With r2SCAN+rVV10, we obtain for C12H18CuN4O4 (P21, No. 4) a density of states effective mass for electrons of 16 m_0, an effective conduction band density of states (300 K) of 1.6e+21 cm⁻³, an energy distance to the next-lowest conduction band with the same spin orientation of 1.69 eV, a density of states effective mass of holes of 16 m_0, an effective density of states in the valence band at 300 K of 1.6e+21 cm⁻³ and a spacing between the uppermost valence band and the next one of like spin of 0.17 eV.
Calculations on Rb2NaAl3F12 (P21/m) with r²SCAN yield a density of states effective mass for electrons of 0.54 m_0, an effective conduction band density of states (300 K) of 9.9e+18 cm⁻³, an energy difference between the first and second conduction bands of 1.46 eV, a hole effective mass of 29 m_0, a density of states effective mass of holes of 22 m_0 and an effective density of states in the valence band at 300 K of 2.6e+21 cm⁻³.
With r2SCAN+U, we obtain for Rb2LiCoO4 (Fddd, No. 70) a density of states effective mass for electrons of 9.9 m_0, an effective conduction band density of states (300 K) of 7.8e+20 cm⁻³, an energy distance to the next-lowest conduction band with the same spin orientation of 0.02 eV, a hole effective mass of 9.0 m_0, a density of states effective mass of holes of 11 m_0 and an effective density of states in the valence band at 300 K of 9e+20 cm⁻³.
With r2SCAN+rVV10, we obtain for C18H14O4S3 (P21, No. 4) a density of states effective mass for electrons of 10 m_0, an effective conduction band density of states (300 K) of 8.5e+20 cm⁻³, an energy difference between the first and second conduction bands of 0.00 eV, a density of states effective mass of holes of 15 m_0, an effective density of states in the valence band at 300 K of 1.5e+21 cm⁻³ and an energy separation between the two highest valence bands of 0.00 eV.